{"compound": "tetragonal NbVIr2 intermetallic", "space_group": "P4/mmm, #123", "method": "r²SCAN", "maximum local spin magnetic moment μ_spin within a sphere [μ_B]": 1.36}
{"compound": "CuFeAlSe4", "space_group": "P4122", "method": "r²SCAN", "maximum local spin magnetic moment μ_spin within a sphere [μ_B]": 2.41, "mean spin-splitting energy over the uppermost 1 eV of the occupied bands [eV]": 0.025, "average spin splitting within 1 eV above the conduction band minimum [eV]": 0.023, "largest transport spin polarization [%]": 23, "altermagnetic stabilisation energy, min E_other − min EAM [meV per magnetic atom]": 4.6}
{"compound": "CaFeO2", "space_group": "P-421m", "method": "r2SCAN+U", "maximum local spin magnetic moment μ_spin within a sphere [μ_B]": 3.35, "altermagnetic stabilisation energy, min E_other − min EAM [meV per magnetic atom]": -14}
{"compound": "rhombohedral Cr3Li3GeO8", "space_group": "R-3m, #166", "method": "r2SCAN+U", "maximum local spin magnetic moment μ_spin within a sphere [μ_B]": 2.44}
{"compound": "rhombohedral lithium copper chromium oxide (Li4Cu3CrO8)", "space_group": "R-3m, #166", "method": "r2SCAN+U", "maximum local spin magnetic moment μ_spin within a sphere [μ_B]": 2.31}
{"compound": "tetragonal actinium cobalt iron oxide (Ac2CoFeO6)", "space_group": "P4/mmm, #123", "method": "r2SCAN+U", "maximum local spin magnetic moment μ_spin within a sphere [μ_B]": 3.89}
{"compound": "Gd2Tl", "space_group": "P63/mmc", "method": "r²SCAN", "maximum local spin magnetic moment μ_spin within a sphere [μ_B]": 7.66, "altermagnetic stabilisation energy, min E_other − min EAM [meV per magnetic atom]": -95}
{"compound": "CoRu3Ga4", "space_group": "P4/mmm", "method": "r²SCAN", "maximum local spin magnetic moment μ_spin within a sphere [μ_B]": 0.89}
{"compound": "monoclinic VZn13 intermetallic", "space_group": "C2/m, #12", "method": "r²SCAN", "maximum local spin magnetic moment μ_spin within a sphere [μ_B]": 1.32}
{"compound": "tetragonal NpPd5Al2 intermetallic", "space_group": "I4/mmm, #139", "method": "r²SCAN", "maximum local spin magnetic moment μ_spin within a sphere [μ_B]": 3.63}
{"compound": "Ti2I3Cl", "space_group": "Pmn21", "method": "r2SCAN+U+rVV10", "maximum local spin magnetic moment μ_spin within a sphere [μ_B]": 1.59, "altermagnetic stabilisation energy, min E_other − min EAM [meV per magnetic atom]": -26}
{"compound": "orthorhombic ZrTi4Ga2 intermetallic", "space_group": "Cmmm, #65", "method": "r²SCAN", "maximum local spin magnetic moment μ_spin within a sphere [μ_B]": 0.65}
{"compound": "tetragonal europium nickel arsenide (EuNi2As2)", "space_group": "I4/mmm, #139", "method": "r²SCAN", "maximum local spin magnetic moment μ_spin within a sphere [μ_B]": 6.75}
{"compound": "β-CrSr2O4", "space_group": "Pna21, #33", "method": "r2SCAN+U", "maximum local spin magnetic moment μ_spin within a sphere [μ_B]": 1.52, "mean spin-splitting energy over the uppermost 1 eV of the occupied bands [eV]": 0.001, "average spin splitting within 1 eV above the conduction band minimum [eV]": 0.002, "altermagnetic stabilisation energy, min E_other − min EAM [meV per magnetic atom]": 0.0}
{"compound": "Ba3CrSn2O9", "space_group": "C2/m", "method": "r2SCAN+U", "maximum local spin magnetic moment μ_spin within a sphere [μ_B]": 1.74}
{"compound": "BaCoNbO5", "space_group": "C2/c", "method": "r2SCAN+U", "maximum local spin magnetic moment μ_spin within a sphere [μ_B]": 2.84}
{"compound": "K4CoMo4O15", "space_group": "P-1", "method": "r2SCAN+U", "maximum local spin magnetic moment μ_spin within a sphere [μ_B]": 2.62}
{"compound": "NaHgF4", "space_group": "C2/m", "method": "r²SCAN", "maximum local spin magnetic moment μ_spin within a sphere [μ_B]": 0.33}
{"compound": "orthorhombic CoRh2Ir2 intermetallic", "space_group": "Immm, #71", "method": "r²SCAN", "maximum local spin magnetic moment μ_spin within a sphere [μ_B]": 1.93}
{"compound": "orthorhombic lithium tungsten bromide (Li5WBr8)", "space_group": "Cmmm, #65", "method": "r2SCAN+U", "maximum local spin magnetic moment μ_spin within a sphere [μ_B]": 2.11}
{"compound": "rhombohedral chromium molybdenum oxide (CrMoO3)", "space_group": "R-3, #148", "method": "r2SCAN+U", "maximum local spin magnetic moment μ_spin within a sphere [μ_B]": 2.42}
{"compound": "triclinic FeSb2F8", "space_group": "P-1, #2", "method": "r2SCAN+U+rVV10", "maximum local spin magnetic moment μ_spin within a sphere [μ_B]": 3.45}
{"compound": "rhombohedral sodium yttrium plutonium selenide (Na4Y3PuSe8)", "space_group": "R-3m, #166", "method": "r2SCAN+rVV10", "maximum local spin magnetic moment μ_spin within a sphere [μ_B]": 4.80}
{"compound": "MnAu8Ga2", "space_group": "C2/m", "method": "r²SCAN", "maximum local spin magnetic moment μ_spin within a sphere [μ_B]": 4.32}